First-principles data

r²SCAN gives Al<sub>4</sub>BAs<sub>3</sub>P<sub>2</sub> (R3m, No. 160) a hole effective mass m<sub>h</sub>* harmonically averaged over directions of 0.271 m_e.

r²SCAN gives BaAg<sub>2</sub>HfSe<sub>4</sub> (I222, No. 23) a hole effective mass m<sub>h</sub>* harmonically averaged over directions of 0.366 m_e, a Hill-averaged shear modulus G<sub>H</sub> of 11.04 GPa, a VRH Young's modulus of 29.76 GPa, a Poisson's ratio (Hill) of 0.348, an isotropic aggregate V<sub>P</sub> of 2.767 km s⁻¹ and an aggregate shear-wave velocity V<sub>S</sub> of 1.337 km s⁻¹.